orthorhombic calcium tantalum niobium oxide (CaTa2NbO6) (Immm), species: H2O
functional: r2SCAN
energy released on H2O uptake: 2.75 eV per molecule
first-step H2O uptake by mass: 1.5 %